## Pb5S2Se3 (R-3m, no. 166)
r²SCAN results
conventional cell volume (hexagonal axes): 849.3 Å³
number of formula units Z: 3

## ScZrSiGeAs2 (Pmm2)
HSE06 results
unit cell volume: 110.8 Å³
number of atoms in the cell: 6
volume per atom: 18.47 Å³

## La2AgSi (Pmmm, no. 47)
optB88-vdW results
conventional cell volume: 105.8 Å³
number of formula units Z: 1
volume per atom: 26.46 Å³

## Na2LiClBr2 (P3m1, no. 156)
PBE results
unit cell volume (Z = 1): 142.8 Å³

## anti-NiAs-type NbN
SCAN results
unit cell volume (Z = 2): 42.40 Å³

## WPtAl (P4/nmm, no. 129)
LDA results
unit cell volume: 89.33 Å³
number of atoms in the cell: 6
volume per atom: 14.89 Å³

## SrNbVO6 (P2_1/c, no. 14)
r²SCAN results
unit cell volume (Z = 4): 500.0 Å³
volume per atom: 13.89 Å³

## MnNi3Co (I4mm)
r²SCAN results
remark: doubtful: the cells may be in different spin or electronic states, so their differences needn't come from the stated change
volume of the unit cell: 114.0 Å³
number of atoms in the cell: 10
volume per atom: 11.40 Å³

## D019 V3Sn (P6_3/mmc, no. 194)
PBEsol results
cell volume V: 120.2 Å³
number of atoms in the cell: 8
volume per atom: 15.03 Å³

## orthorhombic PtSi (Pnma)
PET-OMAD-S (machine-learned potential) results
unit-cell volume: 118.9 Å³
number of atoms in the cell: 8

## Mg6ZnAl (Pm-3, no. 200)
LDA results
unit cell volume (Z = 1): 155.5 Å³

## TaMnCo2As2 (Pmn2_1, no. 31)
PBE results
cell volume V: 163.0 Å³
number of atoms in the cell: 12
volume per atom: 13.58 Å³